{"compound": "rhombohedral strontium stannate (SrSnO3)", "space_group": "R-3c", "method": "r2SCAN meta-GGA", "remark": "has imaginary modes", "highest phonon frequency [cm-1]": 767}